tetragonal BiOBr (P4/nmm), sheet, 2 layers
functional: HSE06+D3
cleavage energy: 0.23 J/m²

Zr2PdN (Cmcm, #63)
functional: r2SCAN
interband ε2 (3 eV): 10
interband ε2 (5 eV): 8.5

FePd3 (I4/mmm, #139)
functional: r2SCAN
volume: 14.4 Å³ per atom

La4CoIn3 (P4/mmm, #123)
functional: r²SCAN with spin–orbit coupling
orbital moments (spins along c, Co): 0.068 μB
orbital moments (spins along a, Co): 0.073 μB

Ba6Se3I2 (C2/m, #12)
functional: r²SCAN+rVV10
field gradient Vzz (I): 0.78 ×10²¹ V/m²
field gradient's asymmetry (I): 0.03
quadrupole coupling size (I): 13.0 MHz
highest NQR line (I): 3.89 MHz

Y4Ir7Pb6 (Im-3m, #229), +1% [001] uniaxial strain
functional: HSE06
theoretical band gap: 0.00 eV

C9H18ClN (P2_1, #4)
functional: r²SCAN+rVV10
elastic constant (C46): 2.0 GPa

MoO2Te (P-1, #2)
functional: r²SCAN+U
mean Bader basin volume (Mo): 13.0 Å³
mean Bader basin volume (O): 11.9 Å³
mean Bader basin volume (Te): 24.7 Å³

trigonal La2O3 (0001) covered by trigonal Se (10-10)
functional: r²SCAN+rVV10
work of separation: 0.38 J/m²
shortest distance across: 2.72 Å
interface dipole: 0.09 eV

Mg8NiIn5 (I-4)
functional: r2SCAN
permittivity at 633 nm (ε1): -28
permittivity at 633 nm (ε2): 22

Sr2CaSnO (P4/mmm)
functional: vdW-DF2
remark: doubtful: the cell and its end members may not have kept one structure
energy of mixing from Ca3SnO and Sr3SnO in the Pm-3m structure: 20.76 meV/atom

YPt6Cu (P4/mmm, #123)
functional: r2SCAN
theoretical band gap: 0.00 eV